First-principles data

## monoclinic BaAg2SiSe2S2 (C2, monoclinic), free carriers (electrons)
HSE06 + SOC results
300 K Seebeck coefficient when doped to 1e+18 carriers per cubic centimeter: -320 μV K⁻¹
300 K Seebeck coefficient when doped to 1e+19 carriers per cubic centimeter: -142 μV K⁻¹
300 K Seebeck coefficient when doped to 1e+20 carriers per cubic centimeter: -51 μV K⁻¹

## YbPd2As2 (I4/mmm)
hybrid DFT (HSE06) results
computed band gap including spin-orbit coupling: 0.00 eV

## MgZnCd2Te4 (Cm)
DD-r2SCANH results
computed direct gap Eg,dir: 2.316 eV

## Mn6Bi2P (P-62m), spins alternating (0001) planes
DFT (PBEsol) results
a: 6.545 Å
unit-cell parameter c: 3.781 Å
crystallographic density Dx: 9.218 g/cc
mean NN distance: 2.417 Å

## rhombohedral YAgAl2 (R-3m, rhombohedral)
DFT (r2SCAN) results
avg. Im ε_inter for λ from 800 to 2500 nm: 33

## Ca4ScZn5 (P4/mmm), (001) surface, ending in Zn over Ca, Zn, Ca and Zn and, on the other side, ending in Ca over Zn
DFT (r2SCAN) results
mean surface energy γ: 1.01 J/m^2
half the trace of the mean surface stress tensor (tensile positive): 0.6 N/m

## orthorhombic Y5Ge6 (Cmmm, orthorhombic)
DFT (r2SCAN) results
formation energy per atom: -0.86 eV/atom

## trigonal HfSn2S3Se3 (P3m1, trigonal)
rVV10 results
directionally averaged hole effective mass (harmonic mean): 0.335 m₀
Voigt–Reuss–Hill shear modulus: 20.39 GPa
E_Hill: 51.42 GPa
elastic constant C11: 110.6 GPa
elastic constant C12: 28.97 GPa